Simulation summary

Calculations on In₃GaSe₃S (P3m1) with PBE+D3(BJ) yield a volume of the conventional unit cell of 217.7 Å³ and a number of formula units Z of 1. With DFT-r2SCAN, we obtain for CuAgSn (Immm) a unit-cell volume of 218.0 Å³, a number of formula units Z of 4 and a volume per atom of 18.17 Å³. With DFT-r2SCAN, we obtain for VMoIr10 (Imm2) a volume of the unit cell (24 atoms) of 341.8 Å³. Calculations on YSc₃C₂Se₂ (P3m1) with DFT-r2SCAN yield a volume of the unit cell of 138.8 Å³, a number of atoms in the cell of 8 and a volume per atom of 17.35 Å³. Calculations on Ba₂CaI₆ (P2₁/c) with r2SCAN+rVV10 yield a cell volume (18 atoms) of 754.7 Å³. With DFT-r2SCAN, we obtain for MgTiIr₂ (Fm3̄m) a unit cell volume (Z = 4) of 233.0 Å³ and a volume per atom of 14.56 Å³. With PET-OMat-S (machine-learned potential), we obtain for Fe2PBr (R-3m) a unit cell volume (hexagonal axes) of 187.1 Å³ and a number of atoms in the cell of 12. With PET-OMat-S (machine-learned potential), we obtain for Pb5STe4 (R3m) (remark: doubtful: it relaxed to a cell whose proportions differ from the given one's by over 8%) a volume of the conventional unit cell (hexagonal axes, 30 atoms) of 1322 Å³. Calculations on In₄Al₃Sb₂As₅ (R3m) with DFT-r2SCAN yield a unit cell volume (hexagonal axes, Z = 3) of 1171 Å³. Calculations on FeO (P42/mmc) with r2SCAN+U yield a volume of the unit cell (4 atoms) of 48.72 Å³. With r2SCAN+U, we obtain for Mn2PtO6 (P42/mnm) a unit cell volume of 176.0 Å³ and a number of atoms in the cell of 18. With r2SCAN+rVV10, we obtain for C₈H₂₄AsGaSi₂ (P1̄) a cell volume of 708.5 Å³ and a number of atoms in the cell of 72. With DFT-r2SCAN, we obtain for FeCuC (Pm) a unit cell volume (36 atoms) of 396.0 Å³. Calculations on ordered Hf₀.₅Ti₀.₅N (P6₃/mmc) with DFT-r2SCAN yield a volume of the conventional unit cell (16 atoms) of 170.6 Å³. With DFT-r2SCAN, we obtain for Ti3VFe4Co4Si4 (Fm-3m) a cell volume V (Z = 8) of 1464 Å³. With DFT-r2SCAN, we obtain for La₂Pd₄InAl₃ (P4̄m2) a conventional cell volume of 204.8 Å³ and a number of formula units Z of 1. With DFT-r2SCAN, we obtain for rosiaite-type SrSb₂O₆ a volume of the conventional unit cell (9 atoms) of 130.9 Å³. With DFT-PBEsol, we obtain for epsilon-In₂S₃ a cell volume V (hexagonal axes, Z = 6) of 658.7 Å³. With PET-MAD-S 1.6 (machine-learned potential), we obtain for KHfS₂ (R3̄m) a unit cell volume (hexagonal axes) of 262.4 Å³ and a number of formula units Z of 3. Calculations on In2Ga2P3As (R3m) with DFT (LDA) yield a unit-cell volume (hexagonal axes, 24 atoms) of 547.1 Å³. With revPBE, we obtain for breithauptite (NiSb) a unit cell volume of 71.79 Å³ and a number of formula units Z of 2. Calculations on NaLiSeO₄ (I4̄) with DFT-PBEsol yield a unit-cell volume (Z = 2) of 209.5 Å³. Calculations on B₆P₃AsSb₂ (P3m1) with DFT-PBEsol yield a volume of the unit cell of 167.7 Å³, a number of atoms in the cell of 12 and a volume per atom of 13.98 Å³. Calculations on rock-salt PbSe (Fm3̄m) with DFT-PBE yield a unit cell volume (8 atoms) of 240.4 Å³. With DFT-r2SCAN, we obtain for KEr₂CuSe₄ (Cmcm) a unit cell volume of 800.3 Å³ and a number of formula units Z of 4. Calculations on BiSbTe₃ (P2₁/m) with r2SCAN+rVV10 yield a volume of the conventional unit cell (10 atoms) of 354.9 Å³. Calculations on Ga₄O₄TeSe (Cmmm) with DFT-PBEsol yield a volume of the conventional unit cell (20 atoms) of 280.9 Å³. Calculations on Ga6AlN2As5 (Cm) with DFT-r2SCAN yield a cell volume of 529.2 Å³ and a number of atoms in the cell of 28. With r2SCAN+rVV10, we obtain for GaAl₃Te₆ (P1) a unit-cell volume of 315.9 Å³, a number of formula units Z of 1 and a volume per atom of 31.59 Å³. With SevenNet-l3i5 (machine-learned potential), we obtain for TiCrIr6 (P4/mmm) a unit-cell volume of 114.0 Å³ and a number of atoms in the cell of 8. Calculations on Ruddlesden–Popper Sr₃Ti₂O₇ with MACE-MPA-0 (machine-learned potential) yield a volume of the unit cell (24 atoms) of 318.7 Å³. With r2SCAN+rVV10, we obtain for OsInOCl₄ (C2/m) a volume of the conventional unit cell (Z = 2) of 290.5 Å³.